First-principles data

Within r²SCAN, HgAgPS₄ [Pc] is found to have a DOS-weighted average of E − E_VBM over occupied S 3p states of -2.82 eV.
Within r²SCAN+rVV10, AgCmSe₂ [P4̄2₁m] is found to have a DOS-weighted average of E − E_VBM over occupied Se 4p states of -2.57 eV.
Tl4Ag6S5 [P31m] was studied in r²SCAN+rVV10, where its DOS-weighted average of E − E_VBM over occupied S 3p states equals -2.58 eV.
Within r²SCAN, Cr₂GaNa₃S₆ [C2/m] is found to have a DOS-weighted average of E − E_VBM over occupied S 3p states of -2.27 eV.
Within r²SCAN+rVV10, VSbSe3 [Pnma] is found to have a DOS-weighted average of E − E_VBM over occupied Se 4p states of -3.13 eV.
Within r²SCAN+rVV10, Cs3Tl2Br9 [P-3m1] is found to have a DOS-weighted average of E − E_VBM over occupied Br 4p states of -1.07 eV.
Within r²SCAN+rVV10, PdNpBr6 [C2/m] is found to have a DOS-weighted average of E − E_VBM over occupied Br 4p states of -2.23 eV.
Within r²SCAN+U+rVV10, CrAg₂TlCl₈ [P2/m] is found to have a DOS-weighted average of E − E_VBM over occupied Cr 3d states of -3.03 eV, a Cl 3p orbital occupancy per atom of 5.4 and a DOS-weighted average of E − E_VBM over occupied Cl 3p states of -2.98 eV.
Within r²SCAN, Ga₂MgBa₂P₄ [C2/m] is found to have a DOS-weighted average of E − E_VBM over occupied P 3p states of -2.41 eV.